{"formula": "Ti₈C₅", "sg": "#166", "case": "Zn(Ti) (3-fold site), 1 in every 16 substituted", "xc": "HSE06", "density of states within about 0.4 eV of the Fermi level [states/eV per atom]": 0.343}
{"formula": "PdCoO₂ delafossite", "case": "under uniaxial strain of +0.75% in the [11̄00] direction", "xc": "mTASK", "density of states within about 0.2 eV of the Fermi level [states/eV per atom]": 0.112}